At the r2SCAN level, C in place of Ge or Si at the interface of Ge on Si(111) (1.95×10¹⁴ per cm²) shows a substitutional impurity energy in the bulk of the germanium, referenced to the principal interfacial site of 0.23 eV.
According to HSE06, H_i at the ZrB2(0001)/GaN(0001) interface (2.85·10¹⁴ at./cm²) (remark: a lone dopant may differ; an idealized interface; the same calculation in r2SCAN failed its lab check on Si and Ge) has a ΔE (main interface site → interfacial interstitial site) of 0.00 eV and an E_rel of an interstitial in the ZrB2 interior vs. the main interface site of 1.88 eV.
According to r2SCAN, S in place of Ge or Si at the interface of Si0.75Ge0.25 on Si(110) (1.19×10¹⁴ per cm²) (remark: the alloy is an ordered stand-in) has an energy with respect to the main interfacial site when replacing germanium in the first atomic layer of Si0.75Ge0.25 of 0.00 eV, an energy difference ΔE (Ge site in the 2nd Si0.75Ge0.25 atomic plane minus main interfacial site) of 0.00 eV, an E_rel of an interstitial in the Si0.75Ge0.25 interior vs. the main interface site of 0.10 eV and a dopant energy on the Ge sublattice deep inside Si0.75Ge0.25, relative to the primary interface site of -0.03 eV.
According to r2SCAN, Cl as an interstitial at the interface of NiSi(100) on Si(111) (1.3×10¹⁴ per cm²) (remark: another sort of site lies lower; the contact is strongly strained; a lone dopant may differ; an idealized interface; this method failed its lab check) has an energy of an interstitial in bulk Si relative to the main interface site of 1.41 eV, a ΔE (main interface site → interfacial interstitial site) of 0.00 eV, a total energy with the impurity replacing Si in the first atomic layer of Si minus that with it at the main interface site of -0.66 eV, an E_rel of an interstitial in the NiSi interior vs. the main interface site of 3.44 eV and a dopant energy on the Si sublattice deep inside NiSi, relative to the primary interface site of 1.35 eV.
At the r2SCAN level, Cl_i at the SiO2/Si(001) interface (rough interface model) (1.69·10¹⁴ at./cm²) (remark: another sort of site lies lower; energies inside the insulator are largely the cost of charging the slab; a lone dopant may differ; an idealized interface; this method failed its lab check) shows an energy of an interstitial in bulk Si relative to the main interface site of 2.52 eV, a ΔE (main interface site → interfacial interstitial site) of 0.00 eV, an interfacial substitutional (O site) energy offset from the main interface site of -0.55 eV, an E_rel of an interstitial in the SiO2 interior vs. the main interface site of 1.09 eV and a dopant energy on the O sublattice deep inside SiO2, relative to the primary interface site of 0.68 eV.
According to r2SCAN, the Si0.5Ge0.5/Ge(001) heterojunction with Br incorporated interstitially at the interface (1.55·10¹⁴ at./cm²) (remark: the alloy is an ordered stand-in) has an energy of an interstitial in bulk Ge relative to the main interface site of 0.09 eV, a ΔE (main interface site → interfacial interstitial site) of 0.00 eV and an E_rel of an interstitial in the Si0.5Ge0.5 interior vs. the main interface site of 0.06 eV.
According to HSE06, a substitutional Sn impurity (Ga or In site) at the In0.25Ga0.75As/GaAs(001) interface (1.56·10¹⁴ at./cm²) has a dopant energy on the Ga sublattice deep inside GaAs, relative to the primary interface site of 0.07 eV, a site energy for Ga-site substitution in the third atomic plane of GaAs (referenced to the main interfacial site) of 0.00 eV, an energy difference ΔE (Ga site in the 2nd In0.25Ga0.75As atomic plane minus main interfacial site) of 0.00 eV and a dopant energy on the Ga sublattice deep inside In0.25Ga0.75As, relative to the primary interface site of -0.06 eV.
According to HSE06, P_N at the Pt(001)/GaN(0001) interface (1.42·10¹⁴ at./cm²) (remark: a lone dopant may differ; an idealized interface; the same calculation in r2SCAN failed its lab check on Si and Ge) has a dopant energy on the N sublattice deep inside GaN, relative to the primary interface site of 2.56 eV, a relative energy for N-site substitution in the fourth GaN atomic layer (main interface site = 0) of 2.47 eV and an interfacial substitutional (N site) energy offset from the main interface site of 0.00 eV.
According to HSE06, the GeO2/Ge(001) heterojunction with F incorporated interstitially at the interface (1.55·10¹⁴ at./cm²) (remark: a nearly equal site gives another shift; energies inside the insulator are largely the cost of charging the slab; a lone dopant may differ; an idealized interface; this method failed its lab check) has an energy of an interstitial in bulk Ge relative to the main interface site of 0.96 eV and a ΔE (main interface site → interfacial interstitial site) of 0.00 eV.
At the r2SCAN level, Ni_i at the SiO2/Si(001) interface (rough interface model) (1.69·10¹⁴ at./cm²) (remark: energies inside the insulator are largely the cost of charging the slab; an idealized interface; this method failed its lab check) shows an energy of an interstitial in bulk Si relative to the main interface site of 0.15 eV, a ΔE (main interface site → interfacial interstitial site) of 0.00 eV, a dopant energy on the O sublattice deep inside SiO2, relative to the primary interface site of 2.35 eV and an E_rel of an interstitial in the SiO2 interior vs. the main interface site of 3.10 eV.
At the r2SCAN level, the InAs/GaSb(001) heterojunction with an interfacial Al_Ga defect (1.33·10¹⁴ at./cm²) shows a dopant energy on the Ga sublattice deep inside GaSb, relative to the primary interface site of 0.02 eV, an energy on the Ga site in the eighth atomic layer of GaSb relative to the main interface site of 0.02 eV, a relative energy for Ga-site substitution in the fourth GaSb atomic layer (main interface site = 0) of 0.02 eV and an energy difference ΔE (Ga site in the 2nd GaSb atomic plane minus main interfacial site) of 0.00 eV.
At the HSE06 level, the Si0.5Ge0.5/Si(110) heterojunction with Na incorporated interstitially at the interface (1.19·10¹⁴ at./cm²) (remark: the alloy is an ordered stand-in) shows an energy of an interstitial in bulk Si relative to the main interface site of 0.26 eV, a ΔE (main interface site → interfacial interstitial site) of 0.00 eV and an E_rel of an interstitial in the Si0.5Ge0.5 interior vs. the main interface site of -0.01 eV.
According to r2SCAN, B_Si substitutional impurity at the TiSi(010)∥Si(110) interface (1.59·10¹⁴ at./cm²) (remark: the contact is strongly strained; an idealized interface; this method failed its lab check) has a substitutional impurity energy in the bulk of the silicon, referenced to the principal interfacial site of 1.32 eV, an energy on the substitutional site in the fifth atomic layer of Si relative to the main interface site of 1.12 eV, an E(Si site, 3rd atomic layer of Si) − E(main interface site) of 0.80 eV, a total energy with the impurity replacing Si in the first atomic layer of Si minus that with it at the main interface site of 0.35 eV, an energy with respect to the main interfacial site when replacing silicon in the first atomic layer of TiSi of 0.00 eV and an energy difference ΔE (Si site in the 2nd TiSi atomic plane minus main interfacial site) of 0.23 eV.
At the r2SCAN level, TiN(111)/Si(111) interface with As substituted for Si (1.95·10¹⁴ at./cm²) (remark: a lone dopant may differ; an idealized interface; this method failed its lab check) shows a substitutional impurity energy in the bulk of the silicon, referenced to the principal interfacial site of 0.98 eV, an energy for Si-site substitution in the sixth atomic plane of Si with respect to the main interfacial site of 0.86 eV, an E(Si site, 3rd atomic layer of Si) − E(main interface site) of 0.00 eV, an energy at the substitutional site in the second Si atomic layer relative to the main interface site of 0.59 eV and a total energy with the impurity replacing Si in the first atomic layer of Si minus that with it at the main interface site of 0.46 eV.